r2SCAN gives trigonal Eu1 Mn2 P2 (space group P-3m1, No. 164) a bulk modulus of 61 GPa.